Crystal & Symmetry & Functional & Result & lab value \\
\hline
Bi$_{4}$MgO$_{8}$ & P1, #1 & DFT-r2SCAN & minimum Mg–O interatomic distance 1.98 angstrom; minimum Bi–O interatomic distance 2.06 angstrom & - \\
B20 PtAl & - & revTPSS & ΔE$_{f}$ -1.0 eV per atom & formation enthalpy -47.95 kcal/mol (298 K) \\